Computed values

Q: What does r²SCAN+U give for BaVF6 (space group C2/m)?
A: The gap slope with pressure is -8.5 meV/GPa, the calculated gap slope with log volume is 0.50 eV, the calculated least direct gap slope with log volume is 0.25 eV, the log moment slope with log volume is 0.05 and the hydrostatic bulk modulus is 59.1 GPa.